Simulation summary

According to r2SCAN+rVV10, praseodymium tribromide (PrBr3) (P6_3/m) has a lowest optical phonon frequency of 78 1/cm, a frequency of the softest polar mode of 119 1/cm and a width of the negative-permittivity region between 30 and 330 cm⁻¹ of 42 1/cm. According to r2SCAN+rVV10, InC2N3 (Ama2) has a lowest optical phonon frequency of 19 1/cm, a highest Γ-point phonon frequency including LO–TO splitting of 2311 1/cm and a combined spectral width of the hyperbolic regions of 318 1/cm.